According to r²SCAN, Mo₄W₃V [Pmmm] has a plasma frequency of 7.14 eV, a rms Fermi velocity of 8.33 ×10⁵ m/s, a resistivity times mean free path of 8.44 ×10⁻¹⁶ Ω m², a lowest plasma frequency of 7.06 eV, a highest plasma frequency of 7.20 eV and a resistivity times mean free path along best axis of 8.30 ×10⁻¹⁶ Ω m².

At the r²SCAN level, Pt₃TcO₆ [Cmmm] (ε_biax = -3% in the (010) plane) shows a volume of 11.0 Å³/atom.

According to GGA-PBEsol, Al₂PtHf₂ [P4/mbm] has a density of states within about 0.4 eV of the Fermi level of 0.412 states/eV per atom.

According to r2SCAN+rVV10 shifted to the HSE06 gap, CaCsSb [P4/nmm] has a theoretical onset above band gap of 0.20 eV, an onset of direct absorption at 10 per μm of 2.70 eV, a direct absorption at 589 nm of 0.00 per μm and an efficiency of an ideal solar cell 0.5 μm thick by direct absorption of 10.6 %.